Ni3Ga2Al (P4/mmm)
functional: HSE06
unit cell volume: 71.43 Å³
number of formula units Z: 1

Nb$_{3}$O$_{10}$Pb$_{2}$Rb (Pc, no. 7)
functional: r2SCAN
volume of the unit cell: 478.7 Å³
number of atoms in the cell: 32

Ag$_{3}$BY (Pm$\bar{3}$m, no. 221)
functional: PBEsol
unit-cell volume: 86.37 Å³
number of formula units Z: 1

Ba2CoPO6 (Fm-3m)
functional: MACE-MPA-0 (machine-learned potential)
cell volume V: 492.1 Å³
number of atoms in the cell: 40

GaNiRhSc (F$\bar{4}$3m, no. 216)
functional: mBEEF
volume of the conventional unit cell: 228.6 Å³
number of formula units Z: 4

Ba$_{2}$GaLiO$_{4}$ (P4/mmm, no. 123)
functional: PBEsol
unit cell volume (Z = 1): 124.6 Å³
volume per atom: 15.57 Å³

HfNi$_{4}$ScSi$_{4}$ (Cmmm, no. 65)
functional: PET-OMAD-S (machine-learned potential)
cell volume (20 atoms): 267.8 Å³
volume per atom: 13.39 Å³

TiPtSi (F-43m)
functional: HSEsol
unit cell volume (12 atoms): 196.4 Å³